First-principles data

r2SCAN + SOC gives holes in the valence band of barium antimonate (BaSb2O6) (space group P-31m, no. 162) a Seebeck coefficient at 300 K (doping 1e+18 per cm³) of 805 μV/K, a Seebeck coefficient at 300 K (doping 1e+19 per cm³) of 607 μV/K, a Seebeck coefficient at 300 K (doping 1e+20 per cm³) of 409 μV/K and a Seebeck coefficient at 300 K (doping 1e+21 per cm³) of 210 μV/K.
r2SCAN + SOC predicts that electron transport in Sr4BiSbO (space group I4mm, no. 107) has a Seebeck coefficient at 300 K (doping 1e+18 per cm³) of -339 μV/K, a Seebeck coefficient at 300 K (doping 1e+19 per cm³) of -158 μV/K and a Seebeck coefficient at 300 K (doping 1e+20 per cm³) of -52 μV/K.